With r²SCAN, we obtain for MgNiPdGa (F-43m) a cell volume per atom of 14 Å^3/atom.
With r²SCAN, we obtain for Ta4NbW (#123) a superconducting gap parameter Δ of 0.83 meV, a relative spread of the superconducting gap of 38 %, a London penetration length of 37 nm, a coherence length of 82 nm, a γ (with electron-phonon mass enhancement) of 26 mJ/(K² mol of formula units) and a sum of the spin-up and spin-down DOS at the Fermi energy of 1.04 per eV per atom.
Calculations on electrons as charge carriers in Cu2ZnSnSeS3 (#1) with HSE06 with spin–orbit coupling yield a max. power factor/τ (Seebeck magnitude ≥ 100 μV/K, T = 300 K) of 1.5 ×10¹⁰ W/(m K² s), a max. power factor/τ (Seebeck magnitude ≥ 100 μV/K, T = 600 K) of 4.3 ×10¹⁰ W/(m K² s) and a max. power factor/τ (Seebeck magnitude ≥ 100 μV/K, T = 900 K) of 21 ×10¹⁰ W/(m K² s).
Calculations on Li4Cu3CrO8 (#166) with r²SCAN yield a highest magnon speed of 15 km/s and a min. magnon speed of 8.6 km/s.
With LDA, we obtain for In2Ga2NSb3 (#156) (strained +2.4% in shear between [11-20] and [0001]) a mean density of states in a window of roughly ±0.2 eV centred on E_F of 0.188 states/eV per atom, a strain energy E_s of 1.049 meV per atom and a stress in shear of 0.545 GPa.
Calculations on BiScO4 (Cmmm) (start: r²SCAN) with G0W0 from r2SCAN yield a minimum direct band gap E_g (G0W0 on r2SCAN) of 1.93 eV and a smallest vertical gap minus band gap by single-shot GW on r2SCAN orbitals of 0.00 eV.
Calculations on SrAsF (Cmcm) with LDA (remark: doubtful: the k-mesh, or the interpolation on it, may be too coarse) yield a mean density of states in a window of roughly ±0.2 eV centred on E_F of 0.138 states/eV per atom.
With r²SCAN, we obtain for Br_Te (site 2 of 4) in Cd5ZnSe2Te4 (#156) (substituted fraction x = 1/16) a unit-cell parameter a of 4.493 Å, a unit-cell parameter c of 22.03 Å, an average distance from the dopant site to its 4 nearest neighbors of 2.911 Å and a lattice volume change on a per-atom basis of 0.502 %.
Calculations on HgS (P63/m) with HSE06 with spin–orbit coupling yield an intrinsic Seebeck coefficient at 600 K with DOS scattering of -559 uV/K and an intrinsic Seebeck coefficient at 900 K with DOS scattering of -386 uV/K.
With r2SCAN+rVV10 shifted to the HSE06 gap, we obtain for BaCuBr3 (#14) a real part of the refractive index for E ∥ a at 589 nm of 1.93, a n (E ∥ b, λ = 589 nm) of 1.96 and a refractive index at 589 nm normal to the ab plane of 1.97.
Calculations on Cu on Al's site in delafossite CuAlO2 (R-3m) with DD-RSH-CAM (remark: further charges may be stable) yield a transition level ε(0/−) measured from the VBM of 0.53 eV and a transition level ε(0/−) measured down from the CBM of 3.80 eV.
Calculations on YCu3Ni4O12 (#204) with r2SCAN+U yield an enthalpy of formation of -1.2 eV atom⁻¹.
With r²SCAN, we obtain for Ti3CuAu2 (#129) a computed band gap E_g of 0.0 eV.
With r²SCAN, we obtain for CaAg6F8 (#148) a silver electric field gradient (V_zz) of 8.36 ×10²¹ V/m², a η_Q(Ag) of 0.85, a calcium electric field gradient (V_zz) of 0.91 ×10²¹ V/m², a η_Q(Ca) of 0.00, a Ca NQCC (absolute value) of 0.902 MHz and a Ca NQR frequency ν_NQR (highest line) of 0.193 MHz.
Calculations on Ru6Ag6CuNi3 (Fmm2) with LDA (remark: doubtful: it includes the strain energy of another functional's geometry) yield an enthalpy of formation of 0.4 eV atom⁻¹.
Calculations on YMnF7 (#14) with r2SCAN+U yield an electron effective mass along c of 4.0 mₑ and an effective mass of electrons along the crystallographic b axis of 12 mₑ.
With r²SCAN, we obtain for ScZrW4 (#216) an average Bader charge of Sc of 1.58 e, an average Bader charge of Zr of 1.47 e and an average Bader charge of W of -0.76 e.
Calculations on La5IrIn2 (Pbam) with r²SCAN yield a reflectance at 450 nm of 44 %, a reflectance at 550 nm of 54 %, a reflectance at 633 nm of 55 % and a reflectance at 650 nm of 55 %.
With r2SCAN+rVV10 shifted to the HSE06 gap, we obtain for Na2LiGdI6 (#5) a refractive index n for 589 nm light polarised almost normal to the a–b plane of 1.94, a real part of the refractive index at 589 nm with the electric field 3° off the a axis of 1.95 and a n (E ∥ b, λ = 589 nm) of 1.95.
With r²SCAN, we obtain for La2Pd6Ga (#166) an interband part of Im ε(ω) at a photon energy of 3 eV of 15 and an interband part of Im ε(ω) at a photon energy of 5 eV of 9.7.
With r²SCAN, we obtain for NbO(PO4) (#62) a distance between the nearest phosphorus and oxygen atoms of 1.53 Å and a distance between the nearest niobium and oxygen atoms of 1.78 Å.
With r²SCAN, we obtain for CaAgF5 (#2) a convex hull distance ΔE_hull of 60 meV per atom, a cohesive energy (E_coh) of 3.79 eV atom⁻¹ and a crystallographic density D_x of 4.04 g/cm³.
With r2SCAN with HSE06 band edges, we obtain for a film of Zr3Cu4Si2 on 4H-SiC(000-1) (remark: this method failed its lab check) an electron injection barrier of 0.78 eV and a hole injection barrier of 2.35 eV.
With HSE06, we obtain for BaZnGa2Al (#119) (under uniaxial strain of +2% in the [001] direction) (remark: without LO-TO splitting) a top zone-centre optical mode of 245 1/cm.